DFT results

Formula, Space group, Case, Theory, Remark, Total energy relative to the FM-initialised calculation [meV per Ni atom]
PdNi2, I4/mmm, non-spin-polarized, WC, doubtful: it includes the strain energy of another functional's geometry, 58.91